Q: What does r²SCAN give for Ca2MgPd5Ga2 in P4/mbm?
A: The unscreened plasma energy of free electrons is 4.43 eV, the least unscreened plasma energy over polarisations is 3.56 eV, the lowest plasmon is 8.24 eV, the plasmonic quality −ε1/ε2 at 633 nm is 0.78, the sunlight absorbed by an opaque piece is 33 % and the daylight through a 10 nm film is 38 %.

Task: estimate the r²SCAN result for K4Ti2(PO4)F9 in P2_1/c.
Answer: mean electron mass 40.00 m_e

Q: What does r²SCAN+rVV10 give for an ultrathin sheet of SnPS3 in R-3 (2 layers)?
A: The hole mass (harmonic mean over directions) is 0.517 m_e.

Task: estimate the r²SCAN result for YMgGa4 in P-6m2.
Answer: shear modulus 30.4 GPa, Young's modulus 79.5 GPa, Poisson ratio 0.31, density 5.72 g/cm³, hydrostatic bulk modulus 67.0 GPa and universal anisotropy index 4.0

Q: What does r²SCAN with HSE06 band edges give for the interface between CrP2 and AlGaAs2(001) (remark: this method failed its lab check)?
A: The electron barrier is 1.20 eV and the hole barrier is 0.54 eV.

Q: What does r²SCAN give for Sr2MgAg4Sn3 in P-4m2?
A: The states at Fermi level with spin-orbit coupling is 0.44 per eV per atom.

Q: What does r²SCAN+U+rVV10 give for PbTiO2 in P2/c?
A: The net moment is 0.01 μB/atom.

Task: estimate the r²SCAN result for RuInSn in P4/nmm.
Answer: mean Bader basin volume (Ru) 18.8 Å³, mean Bader basin volume (In) 20.2 Å³ and mean Bader basin volume (Sn) 22.3 Å³